Simulation summary

We ran DFT (PBEsol) on AuCu₂Y₃ (space group No. 123) and found that its cell volume V (6 atoms) is 125.4 Å³. We ran r2SCAN+D3(BJ)+SOC on ZnHgCd₂TeSe₂S (space group No. 6) and found that its unit cell volume is 218.0 Å³ and its number of formula units Z is 1. We ran r2SCANh on Sr2SiS4 (space group Pnma) and found that its unit cell volume is 785.7 Å³ and its number of atoms in the cell is 28. We ran DFT (r2SCAN) on Li₃CmS₃ (space group No. 148) and found that its cell volume (hexagonal axes) is 841.7 Å³ and its number of atoms in the cell is 42. When YZrN2 (space group R-3m) is calculated with MACE-MPA-0 (machine-learned potential), the cell volume V (hexagonal axes) is 160.2 Å³, the number of formula units Z is 3 and the volume per atom is 13.35 Å³. We ran HISS on PbIr (space group No. 194) and found that its unit-cell volume is 81.59 Å³, its number of atoms in the cell is 4 and its volume per atom is 20.40 Å³. We ran DFT-LDA on Cu3Pt (space group I4/mmm) and found that its unit cell volume (Z = 2) is 95.80 Å³ and its volume per atom is 11.98 Å³. We ran DFT (r2SCAN) on PtMgH₂ (space group No. 166) and found that its unit cell volume (hexagonal axes, 36 atoms) is 390.2 Å³ and its volume per atom is 10.84 Å³.